Formula; Space group; Case; Functional; Remark; Result
Mg5Zn3; I4/mmm, tetragonal; -; DFT-r2SCAN; -; "plasma frequency 7.64 eV; rms band velocity at the Fermi level 11.5 ×10⁵ m/s; ρ·λ 10.1 ×10⁻¹⁶ Ω m²; lowest Drude plasma frequency 7.58 eV; ħω_p (max) 7.74 eV; resistivity × MFP along the best axis 10.0 ×10⁻¹⁶ Ω m²"
Ca3Au2In4; C2/m, monoclinic; -; DFT-r2SCAN; -; "stiffness matrix element C44 31.5 GPa; stiffness matrix element C55 30.4 GPa; stiffness matrix element C66 29.8 GPa; stiffness matrix element C15 -8.9 GPa; stiffness matrix element C25 -8.7 GPa; stiffness matrix element C35 -15.7 GPa"
ZrReSeTe3; P3m1, trigonal; -; rVV10; -; cell volume per atom 28 A^3/atom
non-crystalline Ge-S-Se (37 at.% S and 15 at.% Se, balance Ge); -; -; DFT-r2SCAN; a learned potential made the glass; ε(0) 17.263
RhIrIn2; Fm-3m, cubic; -; DFT-r2SCAN; -; calculated electronic band gap 0.0 eV
Ag2ZrTe3; C2/m; electrons; HSE06 + spin-orbit coupling; -; "maximum S²σ/τ at room temperature 11 ×10¹⁰ W/(m K² s); maximum S²σ/τ at 600 K 18 ×10¹⁰ W/(m K² s); maximum S²σ/τ at 900 K 23 ×10¹⁰ W/(m K² s)"
Sr2CrN3; Cmcm, orthorhombic; -; DFT-r2SCAN; -; magnetic moment per atom 0.1 μB per atom
half-Heusler ZrCoSb; F-43m, cubic; -; revPBE; -; "elastic constant C33 256 GPa; elastic constant C44 65.5 GPa; elastic constant C66 65.5 GPa"
SrRh2H7; Cmmm; -; DFT-r2SCAN; -; "unscreened Drude plasma frequency ħω_p 4.65 eV; minimum principal-axis bare plasma energy ħω_p,min 1.00 eV; energy of the lowest-lying plasmon 3.84 eV; above-plasmon transparency window width 0.00 eV; solar absorptance αs (opaque) 47 %"
Ba4AlInSn2Sb2; Pm, monoclinic; -; DFT-PBEsol; -; formation energy per atom -0.7 eV atom⁻¹
AuSiF6; P-1, triclinic; -; r²SCAN+rVV10; -; specific heat at constant volume at 298 K 0.449 J g⁻¹ K⁻¹
Zr2NbC; C2/m, monoclinic; -; DFT-r2SCAN; -; K0 138 GPa